Calculated properties

DFT-r2SCAN run on tetragonal ZnSc2Y6 [P4_2/mnm] finished: product of resistivity and electron mean free path along the least favourable axis = 51.2 ×10⁻¹⁶ Ω m²